{"compound": "Cs2PbSi", "space_group": "No. 110", "method": "r²SCAN", "unit-cell volume [Å³]": 2798, "number of formula units Z": 16}
{"compound": "CaPb2PSb", "space_group": "P3m1", "method": "PET-MAD-S 1.6 (machine-learned potential)", "volume of the unit cell [Å³]": 155.7, "number of formula units Z": 1, "volume per atom [Å³]": 31.15}
{"compound": "Pd5Al6", "space_group": "No. 164", "method": "r²SCAN", "volume of the conventional unit cell (11 atoms) [Å³]": 165.1}
{"compound": "ordered KIn0.5Ga0.5H2", "space_group": "No. 38", "method": "MACE-MPA-0 (machine-learned potential)", "unit cell volume [Å³]": 330.4, "number of atoms in the cell": 16}
{"compound": "orthorhombic NaH2N", "method": "revPBE+D3(BJ)", "remark": "doubtful: it relaxed to a cell whose proportions differ from the given one's by over 8%", "volume of the unit cell (64 atoms) [Å³]": 670.6, "volume per atom [Å³]": 10.48}
{"compound": "MnCo2Ni9", "space_group": "No. 123", "method": "HSE03", "cell volume V [Å³]": 135.8, "number of atoms in the cell": 12}
{"compound": "C3HClO3", "space_group": "No. 14", "method": "r2SCAN+D3(BJ)", "volume of the conventional unit cell (32 atoms) [Å³]": 420.5}
{"compound": "SiGe", "space_group": "No. 44", "method": "GFN1-xTB (tight binding)", "unit cell volume [Å³]": 194.3, "number of formula units Z": 4}
{"compound": "FeCo9Pt2", "space_group": "No. 156", "method": "PET-OMat-S (machine-learned potential)", "unit cell volume (12 atoms) [Å³]": 142.8, "volume per atom [Å³]": 11.90}
{"compound": "Sb2PS2", "space_group": "C2/m", "method": "rVV10", "cell volume [Å³]": 492.8, "number of atoms in the cell": 20}
{"compound": "ZrTiPdPtSi2", "space_group": "I212121", "method": "MS1", "cell volume [Å³]": 425.3, "number of formula units Z": 4}
{"compound": "MgZnGeO4", "space_group": "Cm", "method": "PBEsol", "conventional cell volume (28 atoms) [Å³]": 332.9, "volume per atom [Å³]": 11.89}